Calculated properties

compound; theory; remark; ε∞; static relative permittivity
an amorphous solid of 37.5% Li, 12.5% P, 50.0% S by atoms; r2SCAN+rVV10; a learned potential made the glass; 4.37; 10.1
amorphous Bi₁₆.₇Ta₁₆.₇O₆₆.₇; r2SCAN+rVV10; a learned potential made the glass; 4.72; 27.5
amorphous Hf₂₉.₈Sc₇.₉Si₂O₃₀.₂N₃₀.₂; r2SCAN+rVV10; a learned potential made the glass; 5.86; 24.9
amorphous In₂₆.₁Zn₁₇.₄O₅₆.₅; r2SCAN+rVV10; a learned potential made the glass; 4.54; 15.3